According to r2SCAN meta-GGA, Ba3MgGa4 [Pmmn] has a reflectance (450 nm) of 51 %, a reflectance (550 nm) of 55 %, a reflectance (633 nm) of 55 % and a reflectance (650 nm) of 55 %. According to r2SCAN meta-GGA, Cu6InO8Cl [Fm-3m] has a reflectance (450 nm) of 28 %, a reflectance (550 nm) of 29 %, a reflectance (633 nm) of 27 % and a reflectance (650 nm) of 27 %. At the r2SCAN meta-GGA level, Ni3AlSi2 [P-3m1] shows a reflectance (450 nm) of 49 %, a reflectance (550 nm) of 57 %, a reflectance (633 nm) of 57 % and a reflectance (650 nm) of 57 %. According to r²SCAN+rVV10, Sr4BiTe3 [Pm-3m] has a reflectance (450 nm) of 22 %, a reflectance (550 nm) of 16 %, a reflectance (633 nm) of 12 % and a reflectance (650 nm) of 12 %. According to r²SCAN+rVV10, BaCuSb [P63/mmc] has a reflectance (450 nm) of 35 %, a reflectance (550 nm) of 47 %, a reflectance (633 nm) of 49 % and a reflectance (650 nm) of 49 %. At the r2SCAN meta-GGA level, CaScIn2 [Fm-3m] shows a reflectance (450 nm) of 58 %, a reflectance (550 nm) of 57 %, a reflectance (633 nm) of 51 % and a reflectance (650 nm) of 50 %. According to r2SCAN meta-GGA, La2Pd4AgSn3 [P-4m2] has a reflectance (450 nm) of 36 %, a reflectance (550 nm) of 49 %, a reflectance (633 nm) of 53 % and a reflectance (650 nm) of 53 %. At the r2SCAN meta-GGA level, ThMgSi2 [I41/amd] shows a reflectance (450 nm) of 52 %, a reflectance (550 nm) of 54 %, a reflectance (633 nm) of 57 % and a reflectance (650 nm) of 57 %.